When Ta5B2P [I4/mcm] is calculated with r²SCAN, the field gradient Vzz (B) is 0.66 ×10²¹ V/m², the field gradient's asymmetry (B) is 0.42, the quadrupole coupling size (B) is 0.646 MHz, the highest NQR line (B) is 0.333 MHz, the field gradient Vzz (P) is 2.93 ×10²¹ V/m² and the field gradient's asymmetry (P) is 0.00.
We ran r2SCAN+rVV10 on KYSnSe4 [P2_1, monoclinic] and found that its field gradient Vzz (Sn) is 6.16 ×10²¹ V/m² and its field gradient's asymmetry (Sn) is 0.77.